Q: What does r²SCAN+rVV10 give for Fr3TcO4 (space group Pmn21)?
A: The ⟨q_Bader⟩(Fr) is 0.85 e, the ⟨q_Bader⟩(Tc) is 2.10 e and the ⟨q_Bader⟩(O) is -1.16 e.

Q: What does r2SCAN meta-GGA give for Ta2CAs (space group R3m, no. 160)?
A: The ⟨q_Bader⟩(Ta) is 1.58 e, the ⟨q_Bader⟩(C) is -1.99 e and the ⟨q_Bader⟩(As) is -1.17 e.

Q: What does r2SCAN meta-GGA give for Y3Pt2ZnIn3 (space group P-62m, no. 189)?
A: The ⟨q_Bader⟩(Y) is 1.71 e, the ⟨q_Bader⟩(Pt) is -1.88 e, the ⟨q_Bader⟩(Zn) is -0.63 e and the ⟨q_Bader⟩(In) is -0.25 e.

Q: What does r²SCAN+rVV10 give for Ca3AsP (space group C2/c)?
A: The ⟨q_Bader⟩(Ca) is 1.41 e, the ⟨q_Bader⟩(As) is -2.09 e and the ⟨q_Bader⟩(P) is -2.13 e.

Task: estimate the r2SCAN meta-GGA result for TaW2Mo8 (space group C2/m, no. 12).
Answer: ⟨q_Bader⟩(Ta) 0.66 e, ⟨q_Bader⟩(W) -0.15 e and ⟨q_Bader⟩(Mo) -0.05 e

Q: What does r2SCAN meta-GGA give for SrCrIrP2 (space group I-4m2)?
A: The ⟨q_Bader⟩(Sr) is 1.45 e, the ⟨q_Bader⟩(Cr) is 0.94 e, the ⟨q_Bader⟩(Ir) is -0.70 e and the ⟨q_Bader⟩(P) is -0.84 e.

Task: estimate the r2SCAN meta-GGA result for Sc2InGa (space group Pmma, no. 51).
Answer: ⟨q_Bader⟩(Sc) 1.34 e, ⟨q_Bader⟩(In) -1.21 e and ⟨q_Bader⟩(Ga) -1.46 e

Task: estimate the r2SCAN meta-GGA result for Al2SiO (space group I-42d, no. 122).
Answer: ⟨q_Bader⟩(Al) 2.11 e, ⟨q_Bader⟩(Si) -2.30 e and ⟨q_Bader⟩(O) -1.92 e

Q: What does r2SCAN meta-GGA give for MgRh2B (space group Pmma, no. 51)?
A: The ⟨q_Bader⟩(Mg) is 1.61 e, the ⟨q_Bader⟩(Rh) is -0.82 e and the ⟨q_Bader⟩(B) is 0.03 e.

Task: estimate the r2SCAN meta-GGA result for BaMg9In2 (space group I41/amd).
Answer: ⟨q_Bader⟩(Ba) 1.11 e and ⟨q_Bader⟩(In) -3.68 e

Q: What does r2SCAN meta-GGA give for YbMgPd (space group Pnma, no. 62)?
A: The ⟨q_Bader⟩(Yb) is 1.27 e, the ⟨q_Bader⟩(Mg) is 1.36 e and the ⟨q_Bader⟩(Pd) is -2.63 e.

Q: What does r2SCAN meta-GGA give for Sc2Mn5B4 (space group Fmmm, no. 69)?
A: The ⟨q_Bader⟩(Sc) is 1.62 e, the ⟨q_Bader⟩(Mn) is 0.20 e and the ⟨q_Bader⟩(B) is -1.06 e.

Q: What does r2SCAN meta-GGA give for FeRh4Ir (space group Pmmm, no. 47)?
A: The ⟨q_Bader⟩(Fe) is 0.66 e, the ⟨q_Bader⟩(Rh) is -0.13 e and the ⟨q_Bader⟩(Ir) is -0.14 e.

Task: estimate the r2SCAN meta-GGA result for Ag2AuV3S6 (space group P-62m, no. 189).
Answer: ⟨q_Bader⟩(Ag) 0.35 e, ⟨q_Bader⟩(Au) 0.06 e, ⟨q_Bader⟩(V) 1.43 e and ⟨q_Bader⟩(S) -0.84 e

Q: What does r²SCAN+rVV10 give for santite (KB5O6(OH)4·2H2O)?
A: The ⟨q_Bader⟩(K) is 0.90 e, the ⟨q_Bader⟩(H) is 0.64 e, the ⟨q_Bader⟩(B) is 2.43 e and the ⟨q_Bader⟩(O) is -1.51 e.

Task: estimate the r2SCAN meta-GGA result for FrRb2PdF5 (space group P4/mbm, no. 127).
Answer: ⟨q_Bader⟩(Fr) 0.92 e, ⟨q_Bader⟩(Rb) 0.90 e, ⟨q_Bader⟩(Pd) 1.03 e and ⟨q_Bader⟩(F) -0.75 e

Task: estimate the r²SCAN+U result for PuVO5 (space group C2/c, no. 15).
Answer: ⟨q_Bader⟩(Pu) 2.75 e, ⟨q_Bader⟩(V) 2.31 e and ⟨q_Bader⟩(O) -1.01 e

Q: What does r²SCAN+rVV10 give for Ba6AgO2 (space group C2/c, no. 15)?
A: The ⟨q_Bader⟩(Ba) is 0.80 e, the ⟨q_Bader⟩(Ag) is -1.77 e and the ⟨q_Bader⟩(O) is -1.50 e.

Q: What does r2SCAN meta-GGA give for LuFe4B (space group P6/mmm, no. 191)?
A: The ⟨q_Bader⟩(Lu) is 1.59 e, the ⟨q_Bader⟩(Fe) is -0.19 e and the ⟨q_Bader⟩(B) is -0.85 e.

Task: estimate the r2SCAN meta-GGA result for Sr2IrSi3 (space group Fmmm).
Answer: ⟨q_Bader⟩(Sr) 1.41 e, ⟨q_Bader⟩(Ir) -2.08 e and ⟨q_Bader⟩(Si) -0.24 e

Q: What does r²SCAN+rVV10 give for C15H17ClO (space group P2_1, no. 4)?
A: The ⟨q_Bader⟩(C) is 0.06 e, the ⟨q_Bader⟩(H) is 0.03 e, the ⟨q_Bader⟩(O) is -1.21 e and the ⟨q_Bader⟩(Cl) is -0.26 e.

Q: What does r²SCAN+U give for AlVO3 (space group Pnma, no. 62)?
A: The ⟨q_Bader⟩(Al) is 2.59 e, the ⟨q_Bader⟩(V) is 1.93 e and the ⟨q_Bader⟩(O) is -1.51 e.

Task: estimate the r2SCAN meta-GGA result for BaRhZn (space group P-6m2, no. 187).
Answer: ⟨q_Bader⟩(Ba) 1.21 e, ⟨q_Bader⟩(Rh) -1.08 e and ⟨q_Bader⟩(Zn) -0.13 e

Task: estimate the r²SCAN+U result for Ca2HfVO6 (space group C2/m, no. 12).
Answer: ⟨q_Bader⟩(Ca) 1.61 e, ⟨q_Bader⟩(Hf) 2.65 e, ⟨q_Bader⟩(V) 2.25 e and ⟨q_Bader⟩(O) -1.35 e